Computed values

Calculations on cobalt metatitanate (R3c) with r2SCAN+DMFT at 600 K, paramagnetic yield a largest instantaneous local moment along one axis by DMFT of 2.88 μB and a paramagnet's largest lasting local moment along one axis by DMFT of 2.85 μB.